DFT results

At the r2SCAN meta-GGA level, Sc3Cu8In in P3m1 shows an electrons per atom (filled shells, In 5p) of 2.9 and a band centre from the Fermi level (filled shells, In 5p) of -3.23 eV. According to r2SCAN meta-GGA, Sc$_{4}$BBr$_{5}$ in #12 has a unscreened plasma energy of free electrons of 1.94 eV, a least unscreened plasma energy over polarisations of 0.49 eV, a lowest plasmon of 1.18 eV, an interband onset of 0.31 eV, a width of clear window above plasmon of 0.08 eV and a sunlight absorbed by an opaque piece of 74 %. According to r2SCAN meta-GGA, ZnInAsSe in #160 has a mean electron effective mass of 0.06 electron masses. According to r2SCAN+rVV10, ordered Hf$_{0.5}$Zr$_{0.5}$Bi$_{2}$ in #97 has a field gradient Vzz (Hf) of -11.5 ×10²¹ V/m², a field gradient's asymmetry (Hf) of 0.00, a quadrupole coupling size (Hf) of 934 MHz, a highest NQR line (Hf) of 200 MHz, a field gradient Vzz (Zr) of -4.77 ×10²¹ V/m² and a field gradient's asymmetry (Zr) of 0.00. At the r2SCAN meta-GGA level, Ni3Cu in I4/mmm shows a states at the Fermi level per eV per atom of its element (Ni 3d) of 0.92 and a states at the Fermi level per eV per atom of its element (Cu 3d) of 0.22. According to DFT (PBEsol), ZrAl$_{2}$Ge in #139 (remark: without LO-TO splitting) has a highest zone-center phonon frequency of 318 cm⁻¹. According to r2SCAN meta-GGA, HfBe$_{2}$ in #191 has a formation energy of -0.2 eV per atom. According to r2SCAN+rVV10, La3BSe6 in Cmc21 has an energy above hull of 118 meV/atom, a cohesive energy of 5.25 eV/atom and a density of 5.40 g/cm³. According to r2SCAN meta-GGA, Ba$_{3}$SrAu in #8 has a log moment slope with log volume of 0.21. At the r2SCAN meta-GGA level, Cu6GaSi in Pmm2 shows a mean Bader charge (Cu) of -0.04 e, a mean Bader charge (Ga) of 0.24 e and a mean Bader charge (Si) of 0.03 e. According to r2SCAN+rVV10, K$_{2}$AcUSe$_{4}$ in #10 has an energy above hull of 13 meV/atom, a cohesive energy of 4.66 eV/atom, a density of 5.54 g/cm³ and a formation energy with spin-orbit coupling of -1.832 eV/atom. According to DFT (PBEsol), CsGeTeS$_{2}$ in #1 (remark: doubtful) has a hole mass (harmonic mean over directions) of 0.403 m_e. At the r2SCAN+rVV10 level, the (111) surface of Ni6Zn2N in Fm-3m (4.2 Å film) (remark: doubtful: it includes the strain energy of another functional's geometry) shows a surface energy of 2.3 J/m². At the r2SCAN meta-GGA level, SrPdCu in #74 shows a states at the Fermi level per eV per atom of its element (Sr 4d) of 0.28, a states at the Fermi level per eV per atom of its element (Pd 4d) of 0.082 and a states at the Fermi level per eV per atom of its element (Cu 3d) of 0.047. At the r2SCAN and r2SCAN+rVV10 level, LiH4IO6·H2O in P-1 shows a highest polar longitudinal frequency of 3700 cm-1. According to DFT (PBEsol), Mg$_{3}$Pb$_{4}$S$_{7}$ in #166 has a lowest optical phonon at the zone centre (negative if imaginary) of 32.18 cm⁻¹. According to DFT (PBEsol), aluminum monoxycarbide in #166 (under biaxial strain of +1% in the (11$\bar{2}$0) plane) (remark: without LO-TO splitting) has a highest zone-center phonon frequency of 741 cm⁻¹. According to r2SCAN meta-GGA, V4Mn3Ru in Pmmm (remark: metallic, and in good metals electrons carry most of the heat) has a bulk over shear modulus of 1.26, a longitudinal sound speed of 5.62 km/s, a transverse sound speed of 3.49 km/s, a mean sound speed of 3.85 km/s, a Debye temperature of 482 K and a minimum lattice thermal conductivity of 1.2 W/(m K). At the r2SCAN+rVV10 level, P63/mmc Ru(10-10) on C2/m MgMoO4(110) shows a shortest distance across of 2.07 Å and an interface dipole of 0.901 eV. At the HSE06 hybrid DFT level, ZnNiScO4 in C2/c shows an electronic permittivity of 4.92, a refractive index of 2.22, a birefringence of 0.203, a reflectance below the gap of 0.143 and an electronic polarisability of 10.3 Å³ per formula unit. According to HSEsol, Mn$_{4}$CoNi$_{15}$ in #123 has a density of states within about 0.4 eV of the Fermi level of 0.271 states/eV per atom, a spin polarisation near the Fermi level of -16.68 % and a largest spin moment on one atom of 3.886 μB. According to r2SCAN+rVV10, Y4BTe3 in Cmmm has a states at the Fermi level of 0.29 per eV per atom. According to r2SCAN meta-GGA, Mg$_{3}$Ag$_{4}$ in #148 has a width of hyperbolic range of 0.00 eV and a mean interband ε2 from 800 to 2500 nm of 12. At the r2SCAN meta-GGA level, Th$_{3}$PN$_{3}$ in #148 shows a shear modulus of 52 GPa and a Young's modulus of 134 GPa. According to r2SCAN meta-GGA, AgIn$_{3}$Sn in #69 has a width of hyperbolic range of 0.00 eV and a mean interband ε2 from 800 to 2500 nm of 89. At the r2SCAN+rVV10 level, CaNpCl6 in R-3 shows a hole mass (in the ab plane) of 21 m_e and a hole mass (along c) of 8.7 m_e. At the r2SCAN meta-GGA level, Sc$_{17}$Ti$_{4}$Ta$_{4}$C$_{21}$ in #2 (remark: the magnetic order is undecided) shows a magnetisation of 0.05 T and a size of the spin polarisation at Fermi level of 73 %. According to r2SCAN meta-GGA, Co$_{7}$Al in #225 has a density of 8.21 g/cm³, a cohesive energy of 4.65 eV/atom and a states at Fermi level of 0.72 per eV per atom. At the WC level, AlB2-type tantalum diboride (uniaxially strained by -1% along [0001]) shows a density of states within about 0.2 eV of the Fermi level of 0.328 states/eV per atom and a mean Fermi velocity of 8.820 10⁵ m/s. According to r2SCAN with HSE06 band edges, fluorine incorporated on the oxygen sublattice in post-aragonite barium carbonate (on the 4e position, fractional coordinates 0.25, 0.55, 0.63) (remark: further charges may be stable) has a unpaired electrons (charge +1) of 0.00, a unpaired electrons (charge 0) of 1 and a unpaired electrons (charge -1) of 0.00. According to PET-OMAD-S (machine-learned potential), AgAl in Pmmn has a bulk modulus of 99 GPa. According to r2SCAN meta-GGA, W$_{2}$MoB in #63 has a states at the Fermi level per eV per atom of its element (W 5d) of 0.58, a states at the Fermi level per eV per atom of its element (Mo 4d) of 0.69 and a states at the Fermi level per eV per atom of its element (B 2p) of 0.070.